HISS run on RuTlF6 (R-3m), (11-20) surface, 15.5 Å film finished: surface electron affinity = 6.35 eV
HSE06 run on K2Cu(CO3)2 (Fdd2, No. 43), (010) surface, O-terminated, with O, a half layer of C and KO beneath, from the bulk band edges finished: surface electron affinity = 3.57 eV
r²SCAN+rVV10 run on CrGe2F6 (P-1, No. 2), 2D form, 2 monolayers finished: surface electron affinity = 2.49 eV
HSE06 run on SrCrF4 (I4/mcm, No. 140), (001) surface, terminated by a half layer of Cr, with 2 F beneath, from the bulk band edges finished: surface electron affinity = 1.83 eV
HSE06 run on SrRh2O4 (Pmmn, No. 59), (001) surface, terminated by a half layer of O, with a half layer of Rh, Sr, a half layer of O and 4 O beneath, from the bulk band edges finished: surface electron affinity = 3.51 eV
r²SCAN run on RbCuO2 (Cmcm, No. 63), (100) surface, 4.9 Å thick film finished: surface electron affinity = 1.73 eV
HSE06 run on Mg5CdO6 (C2/m, No. 12), (111) surface, Mg2O-terminated, with O beneath, from the bulk band edges finished: surface electron affinity = 1.05 eV
HSE06 run on Na3AlH6 (P21/c, No. 14), (001) surface, H-terminated, with H and NaAl beneath, from the bulk band edges finished: surface electron affinity = 1.29 eV